{"compound": "CrBeNaTe3", "space_group": "No. 63", "method": "r2SCAN+rVV10", "magnetisation [T]": 0.23, "spin polarisation at Fermi level [%]": 78}
{"compound": "InAuPd14", "space_group": "No. 38", "method": "DFT-r2SCAN", "magnetisation [T]": 0.17, "spin polarisation at Fermi level [%]": -65}